Calculated properties

We ran DFT-r2SCAN on VNi3Pd12 (P4/mmm, #123) and found that its first-neighbor distance r(Ni–Pd) is 2.70 angstrom, its closest Pd–Pd contact distance is 2.70 angstrom and its first-neighbor distance r(V–Pd) is 2.71 angstrom.

We ran DFT-HSE06 on CsAuC2 (P4/mmm, #123) and found that its calculated Eg^dir is 2.78 eV, its calculated electronic band gap Eg with SOC included is 2.44 eV and its calculated min. direct gap (incl. SOC) is 2.48 eV.

When RbCa2Nb3O10 (rubidium calcium niobate) (P4/mmm, #123) is calculated with r2SCAN shifted to the HSE06 gap, the long-wavelength limit of the optical refractive index n∞ is 2.02, the high-frequency dielectric constant is 4.08, the index of refraction at 589 nm is 2.07, the zero-frequency electronic birefringence Δn(0) is 0.049, the birefringence Δn at 589 nm is 0.045 and the Abbe no. is 26.

When CePa3O8 (R-3m, #166) is calculated with DFT-r2SCAN, the atomic volume is 13.7 A^3/atom.

We ran r2SCAN+rVV10 on Sr2ZnInN (P21/m) and found that its stiffness coefficient c46 is -3.6 GPa.

When Rh2GaAl (Pmma, #51) is calculated with DFT-r2SCAN, the ρλ along the worst axis is 18.6 ×10⁻¹⁶ Ω m².

When the (101) ScZr3N4 surface (C2/m, #12) is calculated with DFT-r2SCAN, the WF is 2.01 eV.

When Li2UO3 (Cmmm, #65) is calculated with DFT-HSE06, the calculated Eg^dir is 2.75 eV.